Formula; Space group; Functional; Result
CsNaThF6; P-3, No. 147; r2SCAN meta-GGA; "mean atoms-in-molecules (AIM) charge on Cs 0.93 e; mean atoms-in-molecules (AIM) charge on Na 0.91 e; mean atoms-in-molecules (AIM) charge on Th 3.04 e; mean atoms-in-molecules (AIM) charge on F -0.81 e"
La12Ni6Te; Im-3; r2SCAN meta-GGA; D(E_F) 1.25 per eV per atom
Mo3S3I; R-3, No. 148; r2SCAN meta-GGA; total spin moment M_spin with spin–orbit coupling (SOC) 0.68 μB per formula unit
BaZnGa2In; I-4m2, No. 119; DFT-LDA; calculated band gap 0.00 eV
SrMn2AlAsO3; I4mm, No. 107; r2SCAN meta-GGA; V/N 14.0 Å³/atom
Y3AgO6; P-1; r2SCAN meta-GGA; "phonon contribution to the Helmholtz free energy (T = 50 K) 60 meV/atom; phonon contribution to the Helmholtz free energy (T = 100 K) 58 meV/atom; phonon contribution to the Helmholtz free energy (T = 200 K) 49 meV/atom; phonon contribution to the Helmholtz free energy (T = 298 K) 32 meV/atom; phonon contribution to the Helmholtz free energy (T = 600 K) -59 meV/atom; phonon contribution to the Helmholtz free energy (T = 1000 K) -235 meV/atom"
C13H10BrF3N2O2; P-1, No. 2; r2SCAN+rVV10; "m_h* (5° from b) 2.1 m0; m_h* (6° from a*) 20 m0; hole eff. mass (3° from c) 42 m0"
Gd2RuGa6; Fm-3m, No. 225; r2SCAN meta-GGA; "mean Bader atomic volume of gadolinium 18.0 Å^3; mean Bader atomic volume of ruthenium 20.4 Å^3; mean Bader atomic volume of gallium 18.5 Å^3"